Simulation summary

crystal	space group	system	functional	result
RuPdNi2	P4/mmm, no. 123	fixed MnPdNi2 cell	PBEsol	lowest zone-center optical phonon frequency (negative if imaginary) 152.8 cm-1
alpha-calcium chromite	-	-	r2SCAN+U	E(lowest collinear) − E(spin spiral) 0.0 meV per magnetic atom; relative reduction in the energy cost of a spin twist due to competing magnetic couplings 15 %; angle away from parallel or antiparallel alignment for the spiral's nearest rotating spins 0.00 °; spin-spiral rotation angle per unit length 0 ° per nm